Calculated properties

PbIn₂CaBr₆ [R3, No. 146] (uniaxially strained by -1.5% along [0001]) was studied in r²SCAN, where its lowest optical phonon at the zone centre (negative if imaginary) equals 31.10 cm⁻¹, its mean electronic relative permittivity equals 4.012, its long-wavelength refractive index (mean over directions) equals 2.003 and its birefringence (extraordinary less ordinary index) equals -0.050.